Crystal, Space group, Functional, Result, measured
Na4MnTeO6, C2, r2SCAN+U shifted to the HSE06 gap, n(0) 1.75; electronic dielectric constant 3.07; 589 nm refractive index 1.78; long-wavelength birefringence 0.037; birefringence value (Δn) at λ = 589 nm 0.043; optical absorption edge at 1 μm⁻¹ (direct transitions only) 4.02 eV, -
C19H15OP, #2, r2SCAN+rVV10 shifted to the HSE06 gap, n(0) 1.86; electronic dielectric constant 3.45; 589 nm refractive index 1.93; long-wavelength birefringence 0.180; birefringence value (Δn) at λ = 589 nm 0.212; Abbe no. 15, -
GeSi2Se6, C2/c, r2SCAN+rVV10 shifted to the HSE06 gap, n(0) 2.62; electronic dielectric constant 6.84; 589 nm refractive index 2.88; long-wavelength birefringence 0.153; birefringence value (Δn) at λ = 589 nm 0.235; optical absorption edge at 1 μm⁻¹ (direct transitions only) 2.45 eV, -
NaBeAs, P63/mmc, r2SCAN shifted to the HSE06 gap, n(0) 2.67; electronic dielectric constant 7.14; 589 nm refractive index 3.11; long-wavelength birefringence 0.307; birefringence value (Δn) at λ = 589 nm 0.381; optical absorption edge at 1 μm⁻¹ (direct transitions only) 2.57 eV, -
CuSb2F8, C2/m, r2SCAN+rVV10 shifted to the HSE06 gap, n(0) 1.67; electronic dielectric constant 2.78; 589 nm refractive index 1.70; long-wavelength birefringence 0.145; birefringence value (Δn) at λ = 589 nm 0.178; Abbe no. 23, -
Sr2ZnSbN, P21/m, r2SCAN+rVV10 shifted to the HSE06 gap, n(0) 2.82; electronic dielectric constant 7.97; 589 nm refractive index 3.43; long-wavelength birefringence 0.425; birefringence value (Δn) at λ = 589 nm 0.881; optical absorption edge at 1 μm⁻¹ (direct transitions only) 1.91 eV, -
Cs2MgI3Br, #71, r2SCAN shifted to the HSE06 gap + spin-orbit coupling, n(0) 1.84; electronic dielectric constant 3.40; 589 nm refractive index 1.89; long-wavelength birefringence 0.036; birefringence value (Δn) at λ = 589 nm 0.045; Abbe no. 24, -
KCu2AsBr6, #148, r2SCAN+rVV10 shifted to the HSE06 gap, n(0) 2.19; electronic dielectric constant 4.78; 589 nm refractive index 2.38; long-wavelength birefringence 0.249; birefringence value (Δn) at λ = 589 nm 0.360; Abbe no. 6.5, -
TlGeF3, #11, r2SCAN+rVV10 shifted to the HSE06 gap, n(0) 1.82; electronic dielectric constant 3.32; 589 nm refractive index 1.87; long-wavelength birefringence 0.070; birefringence value (Δn) at λ = 589 nm 0.095; Abbe no. 22, -
Mn4Nb2O9, #9, r2SCAN+U shifted to the HSE06 gap, n(0) 2.20; electronic dielectric constant 4.85; 589 nm refractive index 2.30; long-wavelength birefringence 0.057; birefringence value (Δn) at λ = 589 nm 0.062; Abbe no. 16, -
RaPbI4, C2/m, r2SCAN+rVV10 shifted to the HSE06 gap, n(0) 2.12; electronic dielectric constant 4.49; 589 nm refractive index 2.23; long-wavelength birefringence 0.076; birefringence value (Δn) at λ = 589 nm 0.095; Abbe no. 13, -
C16H30Si2, #2, r2SCAN+rVV10 shifted to the HSE06 gap, n(0) 1.68; electronic dielectric constant 2.81; 589 nm refractive index 1.71; long-wavelength birefringence 0.292; birefringence value (Δn) at λ = 589 nm 0.337; Abbe no. 29, -
C4H8F2O6Pb2S2, #15, r2SCAN shifted to the HSE06 gap + spin-orbit coupling, n(0) 1.76; electronic dielectric constant 3.10; 589 nm refractive index 1.79; long-wavelength birefringence 0.012; birefringence value (Δn) at λ = 589 nm 0.012; Abbe no. 40, -
C4H4BrKN2O3, P21/c, r2SCAN+rVV10 shifted to the HSE06 gap, n(0) 1.69; electronic dielectric constant 2.85; 589 nm refractive index 1.72; long-wavelength birefringence 0.217; birefringence value (Δn) at λ = 589 nm 0.234; Abbe no. 34, -
NdCuS2, #14, r2SCAN shifted to the HSE06 gap, n(0) 2.80; electronic dielectric constant 7.82; 589 nm refractive index 3.17; long-wavelength birefringence 0.108; birefringence value (Δn) at λ = 589 nm 0.223; optical absorption edge at 1 μm⁻¹ (direct transitions only) 2.13 eV, -
PbSe, I4/mmm, r2SCAN shifted to the HSE06 gap + spin-orbit coupling, n(0) 3.90; electronic dielectric constant 15.2; 589 nm refractive index 4.83; long-wavelength birefringence 0.931; birefringence value (Δn) at λ = 589 nm 1.584; optical absorption edge at 1 μm⁻¹ (direct transitions only) 1.16 eV, "PbSe (Fm-3m): refractive index = 4.65 (at 1240 nm); PbSe (rock-salt, Fm-3m): electronic permittivity = 25.2"